Computed values

| Formula | Symmetry | Case | Functional | Remark | Result | observed |
|---|---|---|---|---|---|---|
| cadmium chloride (CdCl2) | P-3m1, trigonal | temperature: 300 | Boltzmann equation in r2SCAN+rVV10 | - | r2SCAN BTE lattice thermal conductivity at 300 K, averaged over x, y and z 2.69 W/mK; lattice thermal conductivity along the least conductive direction at 300 K (dispersion-corrected r2SCAN) 0.87 W/mK; κL anisotropy (max/min) at 300 K from the r²SCAN phonon BTE 4.15; average frequency-normalised phonon broadening at 300 K from r2SCAN including dispersion interactions 4.4 %; wave-like tunneling fraction of the lattice thermal conductivity at 300 K from the Boltzmann transport equation with r2SCAN 4.48 % | - |
| Gd2S3-type Y2O3 | - | - | r2SCANh | - | ΔHf -3.79 eV/atom | Y2O3 (Ia-3): formation enthalpy -1900 kJ/mol (298 K) |
| CsBrCl2 | P63/mmc | - | PBEsol+D4 | - | total (electronic + ionic) dielectric constant 5.6 | - |
| rubidium yttrium scandium sulfide (Rb2YScS4) | - | slab cut parallel to the (11-20) plane, about 8 Å thick, with K for the outermost Rb | DFT-HSE06 | - | theoretical electronic band gap 3.29 eV | - |
| potassium strontium zinc fluoride (K2SrZn3F12) | R-3m, rhombohedral | - | DFT-r2SCAN | - | net magnetization 0.11 μB/atom | - |
| K2IrBr4F2 | C2/m | - | r2SCAN+rVV10 | - | largest local spin moment inside an integration sphere 0.45 Bohr magnetons | - |
| strontium lanthanum yttrium sulfide (Sr2LaYS4) | P2/m, monoclinic | - | r2SCAN+rVV10 | - | 44 component of the elastic stiffness tensor in Voigt notation 62.2 GPa; 55 component of the elastic stiffness tensor in Voigt notation 61.3 GPa; 66 component of the elastic stiffness tensor in Voigt notation 46.8 GPa; 15 component of the elastic stiffness tensor in Voigt notation -23.1 GPa; 25 component of the elastic stiffness tensor in Voigt notation 23.8 GPa; 35 component of the elastic stiffness tensor in Voigt notation 0.3 GPa | - |
| SrThP2 | I41/amd | - | r2SCAN, of the electrons alone, at long wavelengths | - | linear birefringence 0.238; real part of the refractive index 3.366 | - |
| barium tin fluoride (BaSnF6) | R-3, rhombohedral | (14-50) face, terminated by F (out of BaSnF2) over half a plane of F, half a plane of F, BaSnF (out of BaSnF2) and 2 F, from the bulk band edges | DFT-HSE06 | - | surface ionization energy 11.17 eV | - |
| Zn2Hg2STe3 | Pm, monoclinic | at 4 GPa | Stillinger-Weber (force field) | - | lowest Γ-point phonon frequency excluding acoustic modes (imaginary reported as negative) 38.21 1/cm | - |
| CoScZrO5 | P21 | - | r2SCAN+U | - | maximum local moment m_max 2.94 Bohr magnetons; saturation magnetisation μ_0M_s 0.00 T; FM stabilisation energy against the most favourable competing order -57 meV per magnetic atom | - |
| rubidium lithium plutonium oxide (Rb3LiPu2O9) | P-3m1, trigonal | - | DFT-r2SCAN | - | hole effective mass in the ab plane 4.3 m₀; hole eff. mass (c direction) 1.8 m₀ | - |
| fluorite-type SrCl2 | Fm-3m | - | revPBE | - | ΔHf -2.44 eV/atom | formation enthalpy -828.4 kJ/mol (298 K) |
| BaMn2Ge2 | I4/mmm | - | DFT-r2SCAN | - | interband imaginary permittivity ε″ at 3 eV 18; interband imaginary permittivity ε″ at 5 eV 7.1 | - |
| titanium vanadium oxide (Ti15VO24) | P1, triclinic | - | r2SCAN+U | - | ΔHf -3.11 eV/atom | - |
| Cd11PtC12N24 | C2/m, monoclinic | - | B3LYP | - | ρ 4.84 g/cm^3; formation energy ΔEcp relative to the most competing phases 187 meV/atom | - |
| CaGeBi | Cmcm, orthorhombic | - | r2SCAN+rVV10 | - | ΔHf -0.49 eV/atom | - |
| La5Ge2P2 | Cmce, orthorhombic | - | r2SCAN+rVV10 | metallic, and in good metals electrons carry most of the heat | bulk modulus divided by modulus of rigidity 2.30; longitudinal wave speed cL 4.16 km s⁻¹; shear sound velocity 2.18 km s⁻¹; Debye velocity 2.44 km s⁻¹; Debye temperature 242 K; minimum lattice thermal conductivity 0.53 W/mK | - |
| aluminum tin fluoride (Al2SnF8) | P2/c, monoclinic | - | DFT-r2SCAN | - | ΔHf -3.45 eV/atom | - |
| LaSc3Cu8 intermetallic | P3m1, trigonal | - | DFT-r2SCAN | - | electric field gradient Vzz at La -3.60 ×10²¹ V/m²; ηQ(La) 0.00; magnitude of CQ(La) 17.9 MHz; max. NQR freq. (La) 3.84 MHz | - |
| Tl3TeO3F3 | R3m, rhombohedral | - | DFT-r2SCAN | - | energy above the hull (EAH) 31 meV/atom; cohesive energy Ec 3.46 eV/atom; ρ 7.25 g/cm^3; ΔHf (incl. SOC) -1.431 eV/atom | - |
| lanthanum selenide (LaSe2) | P2_1/c, monoclinic | (001) face, 4.2 Å film | DFT-r2SCAN | - | conduction band minimum below the vacuum level 3.78 eV | - |
| Rb2TlNi2F7 | I4/mmm | - | r2SCAN+U | - | energy above the hull (EAH) 17 meV/atom; ρ 5.67 g/cm^3; ΔHf (incl. SOC) -2.490 eV/atom | - |
| strontium yttrium silver selenide (SrYAgSe3) | Cmcm, orthorhombic | - | r2SCAN + SOC | - | intrinsic electrical conductivity in the a direction divided by the relaxation time at 900 K 0.00027 ×10¹⁸ per Ω m s; undoped electrical conductivity over relaxation time along the b axis at 900 K 0.00011 ×10¹⁸ per Ω m s; σc/τ (undoped, 900 K) 0.00013 ×10¹⁸ per Ω m s | - |
| Ag2InSnTe4 | I-42m | - | r2SCAN+rVV10 | - | mean atoms-in-molecules (AIM) charge on Ag 0.13 e; mean atoms-in-molecules (AIM) charge on In 0.80 e; mean atoms-in-molecules (AIM) charge on Sn 0.74 e; mean atoms-in-molecules (AIM) charge on Te -0.45 e | - |
| Sc4Ru2GaSn intermetallic | R-3m, rhombohedral | - | DFT-r2SCAN | - | ħω_p 3.88 eV; Fermi velocity vF (rms) 4.80 ×10⁵ m/s; bulk resistivity × electron mean free path 16.7 ×10⁻¹⁶ Ω m²; lowest plasma frequency ωp 3.86 eV; ħω_p (max) 3.93 eV; ρ0λ along the best axis 16.6 ×10⁻¹⁶ Ω m² | - |
| sodium bismuth oxide (Na3BiO4) | P2/c, monoclinic | - | DFT-HSE06 | - | ΔHf -1.35 eV/atom | formation enthalpy -288 kcal/mol (298 K) |
| SrGeAs2 | I-42d, tetragonal | - | r2SCAN+rVV10 | - | energy separation between the two highest valence bands 1.55 eV | - |
| lanthanum manganese rhodium phosphide (La2Mn3RhP4) | P-4m2, tetragonal | - | DFT-r2SCAN | - | 11 component of the elastic stiffness tensor in Voigt notation 165 GPa; 12 component of the elastic stiffness tensor in Voigt notation 47.5 GPa; 13 component of the elastic stiffness tensor in Voigt notation 64.3 GPa; 33 component of the elastic stiffness tensor in Voigt notation 74.8 GPa; 44 component of the elastic stiffness tensor in Voigt notation 31.2 GPa; 66 component of the elastic stiffness tensor in Voigt notation 45.7 GPa | - |
| indium gallium nitride (InGa2N3) | Cc, monoclinic | - | DFT-r2SCAN | - | energy above the hull (EAH) 37 meV/atom; cohesive energy Ec 4.17 eV/atom; ρ 6.49 g/cm^3 | - |
| HfPt2Zn intermetallic | I4/mmm, tetragonal | - | DFT-r2SCAN | - | average interband ε₂ between 800 and 2500 nm 37 | - |
| FrInBi2 intermetallic | C2/c, monoclinic | - | r2SCAN+rVV10 | - | 400–700 nm absorption cross section per volume of a sphere in water in the small-particle limit 11 μm²/μm³; 700–1350 nm absorption cross section per volume of a sphere in water in the small-particle limit 3.1 μm²/μm³ | - |